Computed values

formula	space group	system	method	remark	RI	Δn
monoclinic Bi₄O₃(BO₃)₂	P2₁/c	cell and ions relaxed in r2SCAN+rVV10	r²SCAN	of the electrons alone, at long wavelengths	2.25	0.0391